- orthorhombic AuSc7Hf16N16 (Fmmm): r2SCAN, harmonic lowest optical phonon at Γ (negative if imaginary) by r2SCAN -82 cm⁻¹, highest phonon at Γ without the LO shift by r2SCAN 577 cm⁻¹, lowest phonon among the waves that double the cell (negative if imaginary) by r2SCAN -81 cm⁻¹, most imaginary phonon (negative, or 0 if there is none) by r2SCAN -82 cm⁻¹, top of the phonon spectrum by r2SCAN 582 cm⁻¹
- trigonal Bi2Se (P-3m1), (01-12) facet, terminated by Se over Bi: r2SCAN+rVV10 work function 4.2 eV
- triclinic Al9CrO12(BO3)2 (P1): r2SCAN+U nearest neighbours (B–O) 1.36 Å, nearest neighbours (Al–O) 1.73 Å, nearest neighbours (Cr–O) 1.94 Å
- rhombohedral EuNpO4 (R-3m): r2SCAN+U mean Bader basin volume (Eu) 14.6 Å³, mean Bader basin volume (Np) 14.4 Å³, mean Bader basin volume (O) 12.4 Å³